First-principles data

crystal & symmetry & functional & result \\
\hline
Sc₃AlO & Cmmm & r²SCAN & interband imaginary permittivity ε″ at 0.5 eV 32; interband imaginary permittivity ε″ at 0.75 eV 27; interband imaginary permittivity ε″ at 1 eV 22; interband imaginary permittivity ε″ at 1.25 eV 28; interband imaginary permittivity ε″ at 1.5 eV 22; interband imaginary permittivity ε″ at 2 eV 19 \\
Cu₃Au & Pmmn & r²SCAN & interband imaginary permittivity ε″ at 3 eV 7.6; interband imaginary permittivity ε″ at 5 eV 4.7 \\
Sc₂Ni₂Ga & C2/c & r²SCAN & interband imaginary permittivity ε″ at 0.5 eV 80; interband imaginary permittivity ε″ at 0.75 eV 47; interband imaginary permittivity ε″ at 1 eV 38; interband imaginary permittivity ε″ at 1.25 eV 30; interband imaginary permittivity ε″ at 1.5 eV 25; interband imaginary permittivity ε″ at 2 eV 18 \\
Ba₂AgAu₃As₄ & P4̄m2 & r²SCAN & interband imaginary permittivity ε″ at 0.5 eV 38; interband imaginary permittivity ε″ at 0.75 eV 27; interband imaginary permittivity ε″ at 1 eV 23; interband imaginary permittivity ε″ at 1.25 eV 15; interband imaginary permittivity ε″ at 1.5 eV 10; interband imaginary permittivity ε″ at 2 eV 10 \\
Hf₄GaPN₂ & P6̄m2 & r²SCAN & interband imaginary permittivity ε″ at 0.5 eV 47; interband imaginary permittivity ε″ at 0.75 eV 42; interband imaginary permittivity ε″ at 1 eV 36; interband imaginary permittivity ε″ at 1.25 eV 30; interband imaginary permittivity ε″ at 1.5 eV 28; interband imaginary permittivity ε″ at 2 eV 19 \\
MgPd₂Zn₁₀ & Fmmm & r²SCAN & interband imaginary permittivity ε″ at 0.5 eV 141; interband imaginary permittivity ε″ at 0.75 eV 107; interband imaginary permittivity ε″ at 1 eV 68; interband imaginary permittivity ε″ at 1.25 eV 41; interband imaginary permittivity ε″ at 1.5 eV 31; interband imaginary permittivity ε″ at 2 eV 19 \\
Zr₁₂In₃Ga & P4/mmm & r²SCAN & interband imaginary permittivity ε″ at 0.5 eV 67; interband imaginary permittivity ε″ at 0.75 eV 66; interband imaginary permittivity ε″ at 1 eV 50; interband imaginary permittivity ε″ at 1.25 eV 39; interband imaginary permittivity ε″ at 1.5 eV 30; interband imaginary permittivity ε″ at 2 eV 21 \\
MgHfIr₂ & Fm3̄m & r²SCAN & interband imaginary permittivity ε″ at 3 eV 11; interband imaginary permittivity ε″ at 5 eV 14 \\
BaPd₄In₂Sn & R3̄m & r²SCAN & interband imaginary permittivity ε″ at 3 eV 7.8; interband imaginary permittivity ε″ at 5 eV 5.1 \\
BaAu₂Zn₉ & I4₁/amd & r²SCAN & interband imaginary permittivity ε″ at 0.5 eV 99; interband imaginary permittivity ε″ at 0.75 eV 62; interband imaginary permittivity ε″ at 1 eV 41; interband imaginary permittivity ε″ at 1.25 eV 41; interband imaginary permittivity ε″ at 1.5 eV 41; interband imaginary permittivity ε″ at 2 eV 28 \\
ThIr₂Ge₂ & P4/nmm & r²SCAN & interband imaginary permittivity ε″ at 3 eV 14; interband imaginary permittivity ε″ at 5 eV 13 \\
PdAu₂Bi₄ & C2/m & r2SCAN+rVV10 & interband imaginary permittivity ε″ at 3 eV 10; interband imaginary permittivity ε″ at 5 eV 4.5 \\
TiTa₅C₄ & C2/m & r²SCAN & interband imaginary permittivity ε″ at 0.5 eV 38; interband imaginary permittivity ε″ at 0.75 eV 34; interband imaginary permittivity ε″ at 1 eV 28; interband imaginary permittivity ε″ at 1.25 eV 26; interband imaginary permittivity ε″ at 1.5 eV 27; interband imaginary permittivity ε″ at 2 eV 20 \\
Mg₃Pd₁₂Sb & P4/mmm & r²SCAN & interband imaginary permittivity ε″ at 0.5 eV 103; interband imaginary permittivity ε″ at 0.75 eV 60; interband imaginary permittivity ε″ at 1 eV 45; interband imaginary permittivity ε″ at 1.25 eV 33; interband imaginary permittivity ε″ at 1.5 eV 26; interband imaginary permittivity ε″ at 2 eV 21 \\
La₂AgO₂ & I4/mmm & r²SCAN & interband imaginary permittivity ε″ at 0.5 eV 9.1; interband imaginary permittivity ε″ at 0.75 eV 3.9; interband imaginary permittivity ε″ at 1 eV 2.4; interband imaginary permittivity ε″ at 1.25 eV 1.8; interband imaginary permittivity ε″ at 1.5 eV 1.1; interband imaginary permittivity ε″ at 2 eV 3.9 \\
Co₂Ir & P6/mmm & r²SCAN & interband imaginary permittivity ε″ at 3 eV 20; interband imaginary permittivity ε″ at 5 eV 6.2 \\